Pd₈Sc₃Sn₄Y [R3̄m, #166] by r2SCAN → total DOS at the Fermi energy calculated with SOC 0.42 per eV per atom
RuBeP [Pnma], (210) surface by PBEsol → specific surface energy 0.50 J m-2